## Si/amorphous NbTaO$_{5}$ interface
dielectric-dependent PBE0 results
remark: a learned potential made the glass; this method failed its lab check
theoretical band gap of the dielectric: 5.088 eV

## amorphous Lu0.8Si0.2O1.6 on 4H-SiC
dielectric-dependent PBE0 results
remark: a learned potential made the glass
theoretical band gap of the dielectric: 6.092 eV

## 4H-SiC/amorphous Ba$_{2}$Ta$_{2}$O$_{7}$ interface
dielectric-dependent PBE0 results
remark: a learned potential made the glass
theoretical band gap of the dielectric: 6.22 eV

## SiGe$_{3}$/amorphous Tm$_{0.7}$Al$_{0.3}$O$_{0.91}$N$_{0.39}$ interface
dielectric-dependent PBE0 results
remark: a learned potential made the glass; this method failed its lab check; 4f levels left out
theoretical band gap of the dielectric: 4.201 eV

## GaN/amorphous Sc$_{0.6}$Tm$_{0.4}$O$_{1.09}$N$_{0.27}$ interface
dielectric-dependent PBE0 results
remark: a learned potential made the glass; 4f levels left out
theoretical band gap of the dielectric: 4.366 eV

## GaN/amorphous Hf$_{0.6}$Si$_{0.4}$O$_{2}$ interface
dielectric-dependent PBE0 results
remark: a learned potential made the glass
theoretical band gap of the dielectric: 7.38 eV

## amorphous BeSiO3 on GaN
dielectric-dependent PBE0 results
remark: a learned potential made the glass
theoretical band gap of the dielectric: 8.983 eV

## amorphous Pr0.8B0.2O1.5 on monolayer WS2
dielectric-dependent PBE0 results
remark: a learned potential made the glass; this method failed its lab check; 4f levels left out
theoretical band gap of the dielectric: 5.466 eV